Calculated properties

Calculations on Cl on O's site in rhombohedral BiAlO3 (space group R3c) (in the growth that favours it most) with r2SCAN with HSE06 band edges (remark: further charges may be stable) yield a formation energy at the VBM for charge state +1 of 1.22 eV and a formation energy at the VBM for charge state 0 of 5.35 eV. Calculations on GaPd3Sr4 (space group Pmm2, no. 25) with r2SCAN meta-GGA yield a stiffness coefficient c11 of 56.6 GPa, a stiffness coefficient c12 of 30.0 GPa, a stiffness coefficient c13 of 26.4 GPa, a stiffness coefficient c22 of 64.7 GPa, a stiffness coefficient c23 of 28.8 GPa and a stiffness coefficient c33 of 47.8 GPa.